Crystal  Symmetry  System  Functional  Remark  Result
zircon-type HfSiO4  I41/amd  migration of the gold interstitial, 1+ charge state  hybrid DFT (HSE06)  -  migration energy barrier along the [0 0 1] direction 0.15 eV
corundum Al2O3  -  migration of the silver interstitial, 1+ charge state  RPA+ on HSE06's orbitals  this method missed its lab check  activation energy for migration in the (0 0 1) plane 1.51 eV
Dy2AlGe2  P4/mbm  Dy migration by the vacancy mechanism, path: the easiest  r2SCAN on a learned potential's paths  -  migration energy ΔE_m 2.37 eV
ZrSiO4  I41/amd  F migration by the vacancy mechanism, zircon-type, on O's site, paired with a vacancy of O, charge +3  DFT (r2SCAN)  The r2SCAN search in 324 sites also met a path whose top is at only about 2.3 eV  migration barrier for 3D percolation 3.08 eV; energy at the top of the highest solute-atom jump 3.06 eV
In2O3  Ia-3  Mo migration by the interstitial mechanism, bixbyite, charge +3, unpaired electrons: 3  DFT (r2SCAN)  At the lowest form or the saddle a carrier is only weakly bound, and spreads over much of the supercell  migration barrier for 3D percolation 2.17 eV
Pt  -  vacancy-mediated vanadium diffusion on the platinum sublattice  DFT (r2SCAN)  In r2SCAN the guest polarises the host, so that the supercell has 14 Bohr magnetons at the lowest form, and 4 at the saddle  migration barrier for 3D percolation 1.58 eV; energy at the top of the highest solute-atom jump 1.58 eV; Q_d 2.07 eV; single-vacancy formation energy 0.58 eV; E_b (solute–vacancy, positive = attractive) 0.09 eV
ZnSe  -  migration of the gallium interstitial, 1+ charge state  DFT (r2SCAN)  -  migration barrier for 3D percolation 0.77 eV
monoclinic HfO2  -  migration of the silicon interstitial, 4+ charge state  hybrid DFT (HSE06)  this method missed its lab check  activation energy for migration in the (1 0 0) plane 2.54 eV